DFT results

vdW-DF-C09 run on elpasolite Cs2LiLaCl6 finished: cell volume V (Z = 4) = 1183 Å³
HSE06 run on SrGe2O5 (Pbam) finished: cell volume V (32 atoms) = 369.9 Å³, volume per atom = 11.56 Å³